Simulation summary

Q: What does r2SCAN+rVV10 give for KGeH (P2₁/m)?
A: The isochoric heat capacity (50 K) is 22.8 J/(mol K), the isochoric heat capacity (100 K) is 39.0 J/(mol K), the isochoric heat capacity (200 K) is 49.5 J/(mol K), the isochoric heat capacity (298 K) is 55.5 J/(mol K), the isochoric heat capacity (600 K) is 64.8 J/(mol K) and the isochoric heat capacity (1000 K) is 69.9 J/(mol K).

Task: estimate the r²SCAN result for SrPdF₄ (I4/mcm).
Answer: isochoric heat capacity (50 K) 30.6 J/(mol K), isochoric heat capacity (100 K) 71.4 J/(mol K), isochoric heat capacity (200 K) 113.4 J/(mol K), isochoric heat capacity (298 K) 130.2 J/(mol K), isochoric heat capacity (600 K) 144.0 J/(mol K) and isochoric heat capacity (1000 K) 147.6 J/(mol K)